DFT results

DFT (r2SCAN) run on AgSbOSe (P4/nmm) finished: Vzz at the Ag nucleus = -1.82 ×10²¹ V/m², EFG asymmetry (Ag) = 0.00, Vzz at the Sb nucleus = -6.04 ×10²¹ V/m², EFG asymmetry (Sb) = 0.00, absolute value of the nuclear quadrupole coupling constant of antimony = 79.2 MHz, Sb NQR frequency ν_NQR (highest line) = 23.8 MHz
r2SCAN+rVV10 run on Bi2Ca3Li3Sb (P-62m) finished: Vzz at the Li nucleus = 0.028 ×10²¹ V/m², EFG asymmetry (Li) = 0.83, absolute value of the nuclear quadrupole coupling constant of lithium = 0.027 MHz, Li NQR frequency ν_NQR (highest line) = 0.015 MHz, Vzz at the Ca nucleus = 1.72 ×10²¹ V/m², EFG asymmetry (Ca) = 0.14
DFT (r2SCAN) run on F2HgIn2 (I4/mmm) finished: Vzz at the In nucleus = -6.60 ×10²¹ V/m², EFG asymmetry (In) = 0.00, absolute value of the nuclear quadrupole coupling constant of indium = 123 MHz, In NQR frequency ν_NQR (highest line) = 20.5 MHz, Vzz at the F nucleus = 0.78 ×10²¹ V/m², EFG asymmetry (F) = 0.00
DFT (r2SCAN) run on Au4BiGe (F-43m) finished: Vzz at the Ge nucleus = 0.00 ×10²¹ V/m², Vzz at the Bi nucleus = 0.00 ×10²¹ V/m²
r2SCAN+rVV10 run on Ba3Bi3Sn2 (C2/m) finished: Vzz at the Sn nucleus = -4.75 ×10²¹ V/m², EFG asymmetry (Sn) = 0.30
DFT (r2SCAN) run on Au6La2Sr (P6/mmm) finished: Vzz at the Sr nucleus = 2.03 ×10²¹ V/m², EFG asymmetry (Sr) = 0.00, absolute value of the nuclear quadrupole coupling constant of strontium = 15.0 MHz, Sr NQR frequency ν_NQR (highest line) = 2.49 MHz, EFG asymmetry (La) = 0.00
DFT (r2SCAN) run on Ga2NiV (P4/mmm) finished: Vzz at the V nucleus = 1.59 ×10²¹ V/m², EFG asymmetry (V) = 0.00, absolute value of the nuclear quadrupole coupling constant of vanadium = 2.00 MHz, V NQR frequency ν_NQR (highest line) = 0.428 MHz, Vzz at the Ni nucleus = 4.17 ×10²¹ V/m², EFG asymmetry (Ni) = 0.00
DFT (r2SCAN) run on SrZnOS (P63mc) finished: Vzz at the Sr nucleus = 9.20 ×10²¹ V/m², EFG asymmetry (Sr) = 0.00, absolute value of the nuclear quadrupole coupling constant of strontium = 67.9 MHz, Sr NQR frequency ν_NQR (highest line) = 11.3 MHz, Vzz at the Zn nucleus = -6.79 ×10²¹ V/m², EFG asymmetry (Zn) = 0.00
DFT (r2SCAN) run on Ga2HfNb2 (P4/mbm) finished: Vzz at the Hf nucleus = 2.48 ×10²¹ V/m², EFG asymmetry (Hf) = 0.00, absolute value of the nuclear quadrupole coupling constant of hafnium = 202 MHz, Hf NQR frequency ν_NQR (highest line) = 43.3 MHz, Vzz at the Nb nucleus = -3.26 ×10²¹ V/m², EFG asymmetry (Nb) = 0.20
DFT (r2SCAN) run on Ag2As2Ca (I4/mmm) finished: Vzz at the Ca nucleus = 0.56 ×10²¹ V/m², EFG asymmetry (Ca) = 0.00, absolute value of the nuclear quadrupole coupling constant of calcium = 0.553 MHz, Ca NQR frequency ν_NQR (highest line) = 0.119 MHz, Vzz at the Ag nucleus = -1.47 ×10²¹ V/m², EFG asymmetry (Ag) = 0.00
DFT (r2SCAN) run on B2Na4O5 (C2/c) finished: Vzz at the B nucleus = 2.61 ×10²¹ V/m², EFG asymmetry (B) = 0.53, absolute value of the nuclear quadrupole coupling constant of boron = 2.56 MHz, B NQR frequency ν_NQR (highest line) = 1.34 MHz
DFT (r2SCAN) run on AsRhTi (Pnma) finished: Vzz at the As nucleus = 2.54 ×10²¹ V/m², EFG asymmetry (As) = 0.42, absolute value of the nuclear quadrupole coupling constant of arsenic = 19.1 MHz, As NQR frequency ν_NQR (highest line) = 9.81 MHz
r2SCAN+U run on NiRuSbO6 (P-31c) finished: Vzz at the O nucleus = -8.72 ×10²¹ V/m², EFG asymmetry (O) = 0.19, absolute value of the nuclear quadrupole coupling constant of oxygen = 5.40 MHz, O NQR frequency ν_NQR (highest line) = 1.61 MHz
r2SCAN+rVV10 run on C8H14Cu2N6O5 (C2/c) finished: Vzz at the Cu nucleus = 5.50 ×10²¹ V/m², EFG asymmetry (Cu) = 0.88, absolute value of the nuclear quadrupole coupling constant of copper = 29.3 MHz, Cu NQR frequency ν_NQR (highest line) = 16.4 MHz
r2SCAN+rVV10 run on Te4Ti3 (P6_3/m) finished: Vzz at the Ti nucleus = -2.13 ×10²¹ V/m², EFG asymmetry (Ti) = 0.12, absolute value of the nuclear quadrupole coupling constant of titanium = 12.7 MHz, Ti NQR frequency ν_NQR (highest line) = 2.72 MHz
DFT (r2SCAN) run on Ag2ZnGa (Imm2) finished: Vzz at the Ga nucleus = -4.65 ×10²¹ V/m², EFG asymmetry (Ga) = 0.16, absolute value of the nuclear quadrupole coupling constant of gallium = 19.2 MHz, Ga NQR frequency ν_NQR (highest line) = 9.65 MHz
DFT (r2SCAN) run on Al3Si2Zr2 (C2/m) finished: Vzz at the Zr nucleus = -4.90 ×10²¹ V/m², EFG asymmetry (Zr) = 0.19, absolute value of the nuclear quadrupole coupling constant of zirconium = 20.9 MHz, Zr NQR frequency ν_NQR (highest line) = 6.21 MHz, Vzz at the Si nucleus = 0.86 ×10²¹ V/m², EFG asymmetry (Si) = 0.84
DFT (r2SCAN) run on zircon-type holmium orthovanadate finished: Vzz at the V nucleus = -4.12 ×10²¹ V/m², EFG asymmetry (V) = 0.00, absolute value of the nuclear quadrupole coupling constant of vanadium = 5.17 MHz, V NQR frequency ν_NQR (highest line) = 1.11 MHz, Vzz at the O nucleus = 1.93 ×10²¹ V/m², EFG asymmetry (O) = 0.74
DFT (r2SCAN) run on Ti4NSe5 (C2/m) finished: Vzz at the N nucleus = -2.36 ×10²¹ V/m², EFG asymmetry (N) = 0.21, absolute value of the nuclear quadrupole coupling constant of nitrogen = 1.17 MHz, N NQR frequency ν_NQR (highest line) = 0.939 MHz
r2SCAN+U run on CaO6PuRa2 (C2/m) finished: Vzz at the Ra nucleus = 3.83 ×10²¹ V/m², EFG asymmetry (Ra) = 0.83, Vzz at the Ca nucleus = 0.155 ×10²¹ V/m², EFG asymmetry (Ca) = 0.89, absolute value of the nuclear quadrupole coupling constant of calcium = 0.153 MHz, Ca NQR frequency ν_NQR (highest line) = 0.030 MHz
r2SCAN+rVV10 run on Er2S6SbTl3 (C2/m) finished: Vzz at the Sb nucleus = -2.64 ×10²¹ V/m², EFG asymmetry (Sb) = 0.00, absolute value of the nuclear quadrupole coupling constant of antimony = 34.7 MHz, Sb NQR frequency ν_NQR (highest line) = 10.4 MHz
DFT (r2SCAN) run on EuLuPd2 (P4/mmm) finished: Vzz at the Eu nucleus = -9.48 ×10²¹ V/m², EFG asymmetry (Eu) = 0.00, absolute value of the nuclear quadrupole coupling constant of europium = 207 MHz, Eu NQR frequency ν_NQR (highest line) = 62.1 MHz, Vzz at the Lu nucleus = 8.22 ×10²¹ V/m², EFG asymmetry (Lu) = 0.00
DFT (r2SCAN) run on Cu4Ge4Nb5 (I4/m) finished: Vzz at the Cu nucleus = -1.02 ×10²¹ V/m², EFG asymmetry (Cu) = 0.31, absolute value of the nuclear quadrupole coupling constant of copper = 5.44 MHz, Cu NQR frequency ν_NQR (highest line) = 2.76 MHz, Vzz at the Ge nucleus = 2.24 ×10²¹ V/m², EFG asymmetry (Ge) = 0.46
r2SCAN+rVV10 run on NaAgHfTe3 (P21/m) finished: Vzz at the Hf nucleus = -8.79 ×10²¹ V/m², EFG asymmetry (Hf) = 0.36, absolute value of the nuclear quadrupole coupling constant of hafnium = 716 MHz, Hf NQR frequency ν_NQR (highest line) = 151 MHz